{"compound": "triclinic C13H9F2NO", "space_group": "P-1", "method": "r2SCAN+rVV10", "elastic tensor component C45 [GPa]": -0.9, "elastic tensor component C46 [GPa]": 0.8, "elastic tensor component C56 [GPa]": -1.6}
{"compound": "FeTiO3", "space_group": "Cc", "method": "r2SCAN+U", "elastic tensor component C11 [GPa]": 329, "elastic tensor component C12 [GPa]": 138, "elastic tensor component C13 [GPa]": 128, "elastic tensor component C22 [GPa]": 304, "elastic tensor component C23 [GPa]": 114, "elastic tensor component C33 [GPa]": 248}
{"compound": "monoclinic Y6Si2Te3S", "space_group": "C2/m", "method": "r2SCAN+rVV10", "elastic tensor component C11 [GPa]": 162, "elastic tensor component C12 [GPa]": 23.7, "elastic tensor component C13 [GPa]": 29.9, "elastic tensor component C22 [GPa]": 130, "elastic tensor component C23 [GPa]": 60.8, "elastic tensor component C33 [GPa]": 123}
{"compound": "Ni(SO4)2", "space_group": "R3", "method": "r2SCAN+U", "elastic tensor component C11 [GPa]": 38.0, "elastic tensor component C12 [GPa]": 11.8, "elastic tensor component C13 [GPa]": 14.2, "elastic tensor component C33 [GPa]": 38.7, "elastic tensor component C44 [GPa]": 16.8, "elastic tensor component C14 [GPa]": -0.4}